Calculated properties

Within r2SCAN+SOC, Mg1 N1 Zr6 (P-1, triclinic) is found to have a N(E) within ~0.4 eV of EF of 0.878 states/eV per atom.

Ge5 Mg1 Se4 Te2 (Pmm2, orthorhombic) was studied in r2SCAN meta-GGA, where its N(E) within ~0.4 eV of EF equals 0.297 states/eV per atom.

Within DFT (PBEsol), a neutral phosphorus vacancy (site 1 of 4) in As2 Nb3 P4 Ta3 (Imm2, orthorhombic) (48-atom host supercell) is found to have a N(E) within ~0.4 eV of EF of 0.291 states/eV per atom.

Within HSE06 hybrid DFT, Fe5 Ni4 Si3 (Imm2, orthorhombic) is found to have a N(E) within ~0.4 eV of EF of 0.287 states/eV per atom, a spin polarisation in the vicinity of the Fermi level of -12.71 % and a highest spin moment of any atom of 3.325 Bohr magnetons.

Within BEEF-vdW, a neutral copper vacancy in Cu2 O4 Sc1 (I4₁/a, tetragonal) (28-atom host supercell) is found to have a N(E) within ~0.4 eV of EF of 0.279 states/eV per atom, a spin polarisation in the vicinity of the Fermi level of 3.84 %, a cell spin magnetic moment of 0.251 Bohr magnetons and a highest spin moment of any atom of 0.081 Bohr magnetons.

Within r2SCAN meta-GGA, PtAgBi2O6 (R3) (remark: doubtful: the average over energy may be far from the value at the Fermi level itself, and can even change the other way) is found to have a N(E) within ~0.4 eV of EF of 0.292 states/eV per atom.

ordered Co₂Si₀.₂₅Ge₀.₇₅ (Pm, monoclinic) was studied in r2SCAN meta-GGA, where its N(E) within ~0.4 eV of EF equals 0.742 states/eV per atom, its spin polarisation in the vicinity of the Fermi level equals -41.99 % and its highest spin moment of any atom equals 1.190 Bohr magnetons.

Chlorine on the selenium site in Co1 Se2 Ti3 Zr3 (P-62m, hexagonal) (Cl doping level: 16.7%) was studied in DFT (PBEsol), where its N(E) within ~0.4 eV of EF equals 0.822 states/eV per atom.

Within BEEF-vdW, Au4 Bi1 In7 (P-43m, cubic) (remark: doubtful) is found to have a N(E) within ~0.4 eV of EF of 0.344 states/eV per atom.

Within r2SCAN meta-GGA, Al10 Cu1 Mo1 (P-1, triclinic) is found to have a N(E) within ~0.4 eV of EF of 0.469 states/eV per atom.

Within rev-vdW-DF2, a neutral tin vacancy in Pt1 Sn2 Ti6 (P-62m, hexagonal) (27-atom host supercell) is found to have a N(E) within ~0.4 eV of EF of 1.265 states/eV per atom.

Within r2SCAN meta-GGA, a neutral ruthenium-on-tantalum antisite in Ru1 Ta2 W2 (I4/mmm, tetragonal) (25-atom host supercell) is found to have a N(E) within ~0.4 eV of EF of 0.616 states/eV per atom.

A neutral bismuth vacancy in Bi1 Ca2 O4 (Fd-3m, cubic) (56-atom host supercell) was studied in HSE06 hybrid DFT, where its N(E) within ~0.4 eV of EF equals 0.177 states/eV per atom.

A neutral cobalt vacancy (site 1 of 4) in Co4 Ir2 Ta1 Ti1 (Pmm2, orthorhombic) (32-atom host supercell) was studied in r2SCAN+rVV10, where its N(E) within ~0.4 eV of EF equals 0.921 states/eV per atom.

Ge substituting for Co (next to 3 B) in Co23B6 (Fm-3m) (1 in 23) was studied in mBEEF, where its N(E) within ~0.4 eV of EF equals 0.764 states/eV per atom, its spin polarisation in the vicinity of the Fermi level equals -54.12 %, its cell spin magnetic moment equals 32 Bohr magnetons and its highest spin moment of any atom equals 2.189 Bohr magnetons.

Zirconium on the scandium site (next to 8 Al) in Ag1 Al3 Sc4 (Pmmm, orthorhombic) (site fraction 1/16) was studied in r2SCAN meta-GGA, where its N(E) within ~0.4 eV of EF equals 0.654 states/eV per atom.